Computed values

According to PBEsol+DMFT, Fe1 Ir1 Nb2 in P4/mmm has an electronic specific-heat coefficient γ of 19.872 mJ/(mol K²). At the r²SCAN level, As1 Co4 Mn3 in I4/mmm shows a convex hull distance ΔE_hull of 33 meV per atom, an atomisation energy per atom of 4.13 eV/atom, a density of states at the Fermi level of 0.39 per eV per atom, an unrenormalised electronic heat capacity coefficient of 7.28 mJ/(mol K²) and a theoretical density of 8.50 g/cm³. According to PBEsol+DMFT, Hf3TiCr2Ir2 in I4mm has an electronic specific-heat coefficient γ of 24.632 mJ/(mol K²). At the r²SCAN level, Mg3 Pt4 Sc2 in C2/m shows a convex hull distance ΔE_hull of 54 meV per atom, an atomisation energy per atom of 4.98 eV/atom, a density of states at the Fermi level of 0.30 per eV per atom, an unrenormalised electronic heat capacity coefficient of 6.39 mJ/(mol K²), a theoretical density of 10.28 g/cm³ and a SOC-corrected formation energy of -0.967 eV/atom. At the r2SCAN+rVV10, harmonic level, Ag1 Ga1 Se3 Zn1 in Cm shows a ratio of upper to lower edge energy of the lowest-energy phonon gap with the r2SCAN meta-GGA (taken as 1 if gapless) of 1, a r2SCAN-calculated energy of zero-point motion of 26.9 meV per atom and a DFT (r2SCAN) vibrational entropy at T = 298 K of 236.4 J/(mol K). According to r²SCAN, Fe1 In3 Ni12 in P4/mmm has a convex hull distance ΔE_hull of 56 meV per atom, an atomisation energy per atom of 4.29 eV/atom, a density of states at the Fermi level of 0.58 per eV per atom, an unrenormalised electronic heat capacity coefficient of 21.8 mJ/(mol K²) and a theoretical density of 9.40 g/cm³. At the r²SCAN level, Fe5RhPt4 in Pmmm shows a convex hull distance ΔE_hull of 24 meV per atom, an atomisation energy per atom of 5.45 eV/atom, a density of states at the Fermi level of 0.43 per eV per atom, an unrenormalised electronic heat capacity coefficient of 10.0 mJ/(mol K²), a theoretical density of 14.02 g/cm³ and a SOC-corrected formation energy of -0.286 eV/atom. At the r2SCAN+rVV10 level, amorphous Sb25As5Te45Se25 (remark: a learned potential made the glass) shows a vibrational contribution to the entropy at room temperature of 5.83 k_B per atom and a vibrational zero-point energy of 18.9 meV per atom. According to r²SCAN, Ni6CuZn5 in Immm has a convex hull distance ΔE_hull of 6 meV per atom, an atomisation energy per atom of 3.47 eV/atom, a density of states at the Fermi level of 0.28 per eV per atom, an unrenormalised electronic heat capacity coefficient of 7.9 mJ/(mol K²) and a theoretical density of 8.99 g/cm³. According to r²SCAN, Al1 Rh1 Ru1 Y2 in Imm2 has a convex hull distance ΔE_hull of 0.0 meV per atom, an atomisation energy per atom of 5.45 eV/atom, a density of states at the Fermi level of 0.51 per eV per atom, an unrenormalised electronic heat capacity coefficient of 5.95 mJ/(mol K²) and a theoretical density of 6.78 g/cm³. At the r²SCAN level, L12 NbIr3 shows a convex hull distance ΔE_hull of 9 meV per atom, an atomisation energy per atom of 7.63 eV/atom, a density of states at the Fermi level of 0.31 per eV per atom, an unrenormalised electronic heat capacity coefficient of 2.96 mJ/(mol K²), a theoretical density of 18.75 g/cm³ and a SOC-corrected formation energy of -0.670 eV/atom. When it is measured, the density is 18.8 g/cm³ (L12). According to r²SCAN, D1a TiCu4 has a convex hull distance ΔE_hull of 7 meV per atom, an atomisation energy per atom of 4.14 eV/atom, a density of states at the Fermi level of 0.42 per eV per atom, an unrenormalised electronic heat capacity coefficient of 4.95 mJ/(mol K²) and a theoretical density of 8.15 g/cm³. According to r²SCAN, Sr3V2H2O5 in Immm has a phonon entropy at 50 K of 12 J/(mol K), a phonon entropy at 100 K of 55 J/(mol K), a phonon entropy at 200 K of 151 J/(mol K), a phonon entropy at 298 K of 230 J/(mol K), a phonon entropy at 600 K of 403 J/(mol K) and a phonon entropy at 1000 K of 545 J/(mol K). At the r²SCAN level, Al1 Fe14 W1 in P4/mmm shows a convex hull distance ΔE_hull of 37 meV per atom, an atomisation energy per atom of 4.82 eV/atom, a density of states at the Fermi level of 0.51 per eV per atom, an unrenormalised electronic heat capacity coefficient of 19.2 mJ/(mol K²), a theoretical density of 8.57 g/cm³ and a SOC-corrected formation energy of -0.014 eV/atom. At the r²SCAN level, Al3 Ti1 Y2 in R-3m shows a convex hull distance ΔE_hull of 0.0 meV per atom, an atomisation energy per atom of 4.44 eV/atom, a density of states at the Fermi level of 0.30 per eV per atom, an unrenormalised electronic heat capacity coefficient of 4.26 mJ/(mol K²) and a theoretical density of 4.05 g/cm³. At the r2SCAN, harmonic level, Si2 Tc2 Th1 in I4/mmm shows a ratio of upper to lower edge energy of the lowest-energy phonon gap with the r2SCAN meta-GGA (taken as 1 if gapless) of 1.39, a r2SCAN-calculated energy of zero-point motion of 40.1 meV per atom and a DFT (r2SCAN) vibrational entropy at T = 298 K of 153.0 J/(mol K). At the r²SCAN level, Al2 Mg1 Rh2 in P4/mbm shows a convex hull distance ΔE_hull of 76 meV per atom, an atomisation energy per atom of 4.81 eV/atom, a density of states at the Fermi level of 0.28 per eV per atom, an unrenormalised electronic heat capacity coefficient of 3.30 mJ/(mol K²) and a theoretical density of 6.34 g/cm³. At the PBEsol+DMFT level, T′-La2CuO4 in I4/mmm shows an electronic specific-heat coefficient γ of 2.681 mJ/(mol K²). According to r2SCAN+rVV10, C8H24O12Si8 in R-3 has a phonon entropy at 50 K of 83 J/(mol K), a phonon entropy at 100 K of 213 J/(mol K), a phonon entropy at 200 K of 458 J/(mol K), a phonon entropy at 298 K of 666 J/(mol K), a phonon entropy at 600 K of 1175 J/(mol K) and a phonon entropy at 1000 K of 1664 J/(mol K). At the r²SCAN level, Ca1 Ni3 Sn2 in P63/mmc shows a convex hull distance ΔE_hull of 50 meV per atom, an atomisation energy per atom of 4.07 eV/atom, a density of states at the Fermi level of 0.49 per eV per atom, an unrenormalised electronic heat capacity coefficient of 6.84 mJ/(mol K²), a theoretical density of 6.86 g/cm³ and a SOC-corrected formation energy of -0.307 eV/atom. According to PET-OMAD-S (machine-learned potential), Pb1 S2 Se2 Si1 in C2 has a lowest zone-center optical phonon frequency (negative if imaginary) of 40.28 cm-1, a coefficient of linear expansion at room temperature averaged over the three principal axes of 5.984 ppm/K, a Grüneisen constant γ at room temperature of 0.129, a C_P(T = 300 K) of 135.78 J/(mol K) and a S_298.15 of 226.50 J/(mol K). At the r²SCAN level, Au5 La6 Sn1 in Cmmm shows a convex hull distance ΔE_hull of 76 meV per atom, an atomisation energy per atom of 4.49 eV/atom, a density of states at the Fermi level of 0.69 per eV per atom, an unrenormalised electronic heat capacity coefficient of 19.4 mJ/(mol K²), a theoretical density of 9.75 g/cm³ and a SOC-corrected formation energy of -0.845 eV/atom. According to PBEsol+DMFT, a (10-10) slab of O1 Pb2 Ti6 in P-3m1 (slab thickness = 5.1 Å) has an electronic specific-heat coefficient γ of 33.840 mJ/(mol K²). At the r²SCAN level, Ca3 S8 Y5 in R-3m shows a convex hull distance ΔE_hull of 17 meV per atom, an atomisation energy per atom of 5.48 eV/atom, a density of states at the Fermi level of 0.34 per eV per atom, an unrenormalised electronic heat capacity coefficient of 12.8 mJ/(mol K²) and a theoretical density of 3.94 g/cm³.